Formula & Symmetry & Theory & Remark & Result \\
\hline
tantalum disilicide & Cmcm & PET-OMAD-S (machine-learned potential) & doubtful: it relaxed to a cell whose proportions differ from the given one's by over 8% & lowest Γ-point phonon frequency excluding acoustic modes (imaginary reported as negative) 81.17 cm⁻¹ \\
Tl$_{3}$CrSb$_{2}$Se$_{6}$ & C2/m & r²SCAN + spin-orbit coupling & - & magneto-crystalline anisotropy energy density K$_{MCA}$ 0.0007 MJ/m³; spin part of the magnetisation 0.11 T \\
Sr$_{2}$Pd$_{3}$O$_{8}$ & R-3m & r²SCAN + spin-orbit coupling & The undoped crystal's own electrons and holes change the coefficient by 10 μV/K or more up to 10¹⁸ per cm³ at 600 K and up to 10¹⁹ at 900 K, and the second set's often at heavier doping and lower temperature too. Those values, of which some even have their sign reversed, hang on the gap, and on giving electrons and holes the same relaxation time. r2SCAN usually makes a gap too narrow. HSE06 gives these bands a gap of 2.35 eV & n$_{i}$(600 K) 2.6e+17 cm⁻³; n$_{i}$(900 K) 6.7e+18 cm⁻³ \\
ZnAl$_{2}$ & P-3m1 & r2SCAN & - & real part of the dielectric function at 633 nm -46; imaginary part of the dielectric constant at a wavelength of 633 nm 28 \\